First-principles data

Be13Pa (Fm-3c) / DFT-r2SCAN / convex hull distance ΔE_hull: 0.0 meV atom⁻¹ / atomization energy per atom: 4.12 eV/atom / electronic DOS g(E_F): 0.30 per eV per atom / Sommerfeld constant without mass enhancement: 10.1 mJ/(mol K²) / density ρ: 4.35 g/cm³ / ΔH_f (incl. SOC): -0.144 eV/atom
Cu3Te4Ti (P-43m) / r2SCAN+rVV10 / convex hull distance ΔE_hull: 10 meV atom⁻¹ / atomization energy per atom: 3.79 eV/atom / electronic DOS g(E_F): 0.86 per eV per atom / Sommerfeld constant without mass enhancement: 16.16 mJ/(mol K²) / density ρ: 6.18 g/cm³ / ΔH_f (incl. SOC): -0.367 eV/atom
AgPt8 (I4/mmm) / DFT-r2SCAN / convex hull distance ΔE_hull: 34 meV atom⁻¹ / atomization energy per atom: 5.35 eV/atom / electronic DOS g(E_F): 1.29 per eV per atom / Sommerfeld constant without mass enhancement: 27.36 mJ/(mol K²) / density ρ: 19.94 g/cm³ / ΔH_f (incl. SOC): 0.019 eV/atom
Ag2AlCaGa (Imm2) / DFT-r2SCAN / convex hull distance ΔE_hull: 76 meV atom⁻¹ / atomization energy per atom: 3.12 eV/atom / electronic DOS g(E_F): 0.51 per eV per atom / Sommerfeld constant without mass enhancement: 6.05 mJ/(mol K²) / density ρ: 5.66 g/cm³